Calculated properties

amorphous tin silicon oxide (Sn0.7Si0.3O2) by DFT-r2SCAN (remark: a learned potential made the glass) => dielectric constant κ (static) 12.002
amorphous titanium lead niobium silicon oxide (Pb/(Ti+Pb+Nb+Si) = 0.28, Nb/(Ti+Pb+Nb+Si) = 0.2, Si/(Ti+Pb+Nb+Si) = 0.19) by DFT-r2SCAN (remark: a learned potential made the glass) => dielectric constant κ (static) 19.886
amorphous silicon yttrium boron oxide (Y/(Si+Y+B) = 0.22, B/(Si+Y+B) = 0.05) by DFT-r2SCAN (remark: a learned potential made the glass) => dielectric constant κ (static) 5.919
amorphous tantalum hafnium titanium tellurium oxide (Hf/(Ta+Hf+Ti+Te) = 0.25, Te/(Ta+Hf+Ti+Te) = 0.15, Ti/(Ta+Hf+Ti+Te) = 0.06) by DFT-r2SCAN (remark: a learned potential made the glass) => dielectric constant κ (static) 18.753
amorphous Ge–Te–Se (44 at.% Ge, 28 at.% Te and 28 at.% Se) by DFT-r2SCAN (remark: a learned potential made the glass) => dielectric constant κ (static) 24.103
amorphous Ge–As–Se–S (18 at.% Ge, 29 at.% As, 35 at.% Se and 18 at.% S) by DFT-r2SCAN (remark: a learned potential made the glass) => dielectric constant κ (static) 10.081
amorphous titanium tantalum oxide (Ta/(Ti+Ta) = 0.1) by DFT-r2SCAN (remark: a learned potential made the glass) => dielectric constant κ (static) 30.086